Task: estimate the HSE06 result for Zr₄TaC₅ (I4/m).
Answer: cell volume 248.9 Å³ and number of formula units Z 2

Q: What does PBE give for MnP-type PtGe (Pnma)?
A: The cell volume (Z = 4) is 135.0 Å³.

Q: What does SevenNet-0 (machine-learned potential) give for RbTl₂CO₃F (P2₁/m)?
A: The cell volume is 321.5 Å³ and the number of formula units Z is 2.

Q: What does HSE06+D3(BJ) give for CS2 (C2/c)?
A: The cell volume (Z = 4) is 316.1 Å³ and the volume per atom is 26.34 Å³.